Calculated properties

formula	symmetry	method	powder d$_{eff}$ [pm/V]	maximum SHG coefficient d for parallel pump and harmonic polarizations [pm/V]	nonlinear optical Miller delta δ$_{M}$ [pm/V]
KO$_{6}$SV	#19	DFT (r2SCAN)	0.68	0.92	0.068